DFT results

Q: What does DFT-r2SCAN give for RbKLiAlF6 (space group R-3m, No. 166)?
A: The K quadrupolar coupling magnitude is 0.209 MHz, the maximum potassium nuclear quadrupole resonance (NQR) frequency is 0.104 MHz, the Vzz(Li) is 0.058 ×10²¹ V/m², the EFG asymmetry parameter η at the Li site is 0.00, the Li quadrupolar coupling magnitude is 0.056 MHz and the maximum lithium nuclear quadrupole resonance (NQR) frequency is 0.028 MHz.

Task: estimate the DFT-r2SCAN result for Zr4InAsN2 (space group P-6m2).
Answer: As quadrupolar coupling magnitude 7.89 MHz, maximum arsenic nuclear quadrupole resonance (NQR) frequency 3.94 MHz, Vzz(N) -0.19 ×10²¹ V/m², EFG asymmetry parameter η at the N site 0.00, N quadrupolar coupling magnitude 0.094 MHz and maximum nitrogen nuclear quadrupole resonance (NQR) frequency 0.071 MHz

Q: What does DFT-r2SCAN give for SrP3N6H (space group P21/c)?
A: The H quadrupolar coupling magnitude is 0.215 MHz and the maximum hydrogen nuclear quadrupole resonance (NQR) frequency is 0.171 MHz.

Task: estimate the DFT-r2SCAN result for BaMgPd2 (space group R-3m, No. 166).
Answer: Mg quadrupolar coupling magnitude 12.7 MHz, maximum magnesium nuclear quadrupole resonance (NQR) frequency 3.82 MHz, Vzz(Pd) 7.14 ×10²¹ V/m², EFG asymmetry parameter η at the Pd site 0.00, Pd quadrupolar coupling magnitude 114 MHz and maximum palladium nuclear quadrupole resonance (NQR) frequency 34.2 MHz